DFT results

At the DFT-LDA level, L12 Ni3Fe in Pm-3m shows a unit cell volume of 41.03 Å³ and a number of atoms in the cell of 4. According to GGA-PBEsol, Ca2Nb4IrPt3 in Amm2 has a unit-cell volume (Z = 2) of 409.4 Å³.